Computed values

[optB88-vdW] Ca4Zn [I4/m], in the unit cell of Sr4Zn: calculated band gap = 0.00 eV
[HSE] Ba9Sn3N2 [P-3m1]: calculated band gap = 0.00 eV